At the DFT (PBEsol) level, the (100) surface of CsCaMnCl6 (space group C2, no. 5) (d_slab = 13.8 Å) shows a CBM depth below vacuum of 5.77 eV.